DFT results

| formula | symmetry | theory | remark | result |
|---|---|---|---|---|
| monoclinic Zn$_2$GeSiN$_4$ | P2$_1$, No. 4 | r²SCAN | - | energy above hull 6 meV/atom; cohesive energy 4.48 eV/atom; density 5.53 g/cm³ |
| Sr8Co3N8 | C2/m | r²SCAN | - | energy above hull 0.0 meV/atom; cohesive energy 4.22 eV/atom; density 4.60 g/cm³ |
| tetragonal yttrium palladium fluoride (YPd$_2$F$_{11}$) | I4/mcm, No. 140 | r²SCAN | - | energy above hull 52 meV/atom; cohesive energy 3.80 eV/atom; density 4.44 g/cm³ |
| triclinic barium holmium iron oxide (BaHoFe$_4$O$_7$) | P1, No. 1 | r2SCAN+U | 4f levels left out | energy above hull 47 meV/atom; density 5.90 g/cm³; net moment without 4f moments 1 μB per formula unit |
| monoclinic C$_{10}$H$_8$BrN | P2$_1$/c, No. 14 | r2SCAN+rVV10 | - | energy above hull 238 meV/atom; cohesive energy 5.11 eV/atom; density 1.83 g/cm³ |
| triclinic K$_2$U$_3$O$_8$(TeO$_3$)$_2$ | P$\bar{1}$, No. 2 | r²SCAN | - | energy above hull 0.0 meV/atom; cohesive energy 5.54 eV/atom; density 5.89 g/cm³; formation energy with spin-orbit coupling -2.581 eV/atom |
| orthorhombic (H$_3$O)$_2$H$_2$P$_2$O$_6$ | Pccn, No. 56 | r2SCAN+rVV10 | - | energy above hull 39 meV/atom; cohesive energy 4.12 eV/atom; density 1.93 g/cm³ |
| monoclinic niobium vanadium oxide (NbVO$_4$) | P2$_1$/c, No. 14 | r2SCAN+U | - | energy above hull 19 meV/atom; density 5.31 g/cm³ |